First-principles data

r²SCAN predicts that Ag1 S1 Tl1 [Pnma, #62] has an elastic constant C11 of 29.8 GPa, an elastic constant C12 of 26.0 GPa, an elastic constant C13 of 27.6 GPa, an elastic constant C22 of 79.0 GPa, an elastic constant C23 of 39.7 GPa and an elastic constant C33 of 46.1 GPa.
r²SCAN gives Al3 Fe1 Zr2 [P63/mmc, #194] an elastic constant C11 of 237 GPa, an elastic constant C12 of 62.8 GPa, an elastic constant C13 of 59.1 GPa, an elastic constant C33 of 252 GPa and an elastic constant C44 of 94.7 GPa.
r2SCAN+rVV10 gives C6H15BaO13P3 [P-1] an elastic constant C44 of 12.0 GPa, an elastic constant C55 of 10.6 GPa, an elastic constant C66 of 13.5 GPa, an elastic constant C14 of 0.1 GPa, an elastic constant C15 of -2.4 GPa and an elastic constant C16 of 0.2 GPa.
r²SCAN gives Ca2 Mg1 Pd4 Sb3 [P-4m2, #115] an elastic constant C11 of 115 GPa, an elastic constant C12 of 47.5 GPa, an elastic constant C13 of 80.3 GPa, an elastic constant C33 of 122 GPa, an elastic constant C44 of 14.2 GPa and an elastic constant C66 of 22.2 GPa.
r²SCAN predicts that Ba3 C4 Ir1 [C2/m, #12] has an elastic constant C44 of 18.5 GPa, an elastic constant C55 of 28.5 GPa, an elastic constant C66 of 9.2 GPa, an elastic constant C15 of -21.8 GPa, an elastic constant C25 of 9.8 GPa and an elastic constant C35 of 11.9 GPa.
r²SCAN gives Ge7 La3 Ni2 [Cmmm, #65] an elastic constant C44 of 43.5 GPa, an elastic constant C55 of 63.4 GPa and an elastic constant C66 of 52.8 GPa.
r²SCAN predicts that Nb6 Rh1 W1 [I4/mmm, #139] has an elastic constant C11 of 302 GPa, an elastic constant C12 of 179 GPa, an elastic constant C13 of 144 GPa, an elastic constant C33 of 320 GPa, an elastic constant C44 of 70.6 GPa and an elastic constant C66 of 85.4 GPa.
r²SCAN gives CdZn4Se5 [I-4m2] an elastic constant C11 of 104 GPa, an elastic constant C12 of 30.1 GPa, an elastic constant C13 of 51.6 GPa, an elastic constant C33 of 85.7 GPa, an elastic constant C44 of 34.5 GPa and an elastic constant C66 of 16.0 GPa.
r²SCAN predicts that Cr4GeSiC2 [P-6m2] has an elastic constant C11 of 210 GPa, an elastic constant C12 of 83.5 GPa, an elastic constant C13 of 90.7 GPa, an elastic constant C33 of 318 GPa and an elastic constant C44 of 105 GPa.
r²SCAN gives Fe3 Mn13 [Amm2, #38] an elastic constant C44 of 46.1 GPa, an elastic constant C55 of 101 GPa and an elastic constant C66 of 92.0 GPa.
r²SCAN predicts that HfCu2Zn3 [P63/mmc] has an elastic constant C11 of 194 GPa, an elastic constant C12 of 98.9 GPa, an elastic constant C13 of 88.8 GPa, an elastic constant C33 of 194 GPa and an elastic constant C44 of 49.9 GPa.
r2SCAN+rVV10 predicts that Cu3 In3 Se8 Si1 [P-4, #81] has an elastic constant C11 of 73.9 GPa, an elastic constant C12 of 39.3 GPa, an elastic constant C13 of 46.6 GPa, an elastic constant C33 of 71.0 GPa, an elastic constant C44 of 33.6 GPa and an elastic constant C66 of 26.9 GPa.
r²SCAN gives Au5 Cr1 [C2/m, #12] an elastic constant C46 of -10.5 GPa.
r²SCAN predicts that Ca1 Co1 Ir1 [Imma, #74] has an elastic constant C11 of 170 GPa, an elastic constant C12 of 77.9 GPa, an elastic constant C13 of 82.6 GPa, an elastic constant C22 of 235 GPa, an elastic constant C23 of 101 GPa and an elastic constant C33 of 183 GPa.
r²SCAN gives Al1 B1 W2 [P63/mmc, #194] an elastic constant C11 of 351 GPa, an elastic constant C12 of 114 GPa, an elastic constant C13 of 181 GPa, an elastic constant C33 of 317 GPa and an elastic constant C44 of 179 GPa.
r²SCAN predicts that Ge2 Hf1 Pd7 [I4/mmm, #139] has an elastic constant C11 of 235 GPa, an elastic constant C12 of 153 GPa, an elastic constant C13 of 127 GPa, an elastic constant C33 of 241 GPa, an elastic constant C44 of 63.1 GPa and an elastic constant C66 of 89.0 GPa.